| Compound | Symmetry | Functional | Result |
|---|---|---|---|
| Pu(BH4)2 | R-3m, no. 166 | r²SCAN | fraction of incident sunlight absorbed by an opaque specimen 82 %; daylight transmission at 10 nm thickness 86 %; width of the photon-energy range with hyperbolic dispersion 0.00 eV; average interband contribution to Im(ε) in the 800–2500 nm range 5.9 |
| La4Ge2Bi | I-42d, no. 122 | r²SCAN | formation enthalpy -1.01 eV per atom |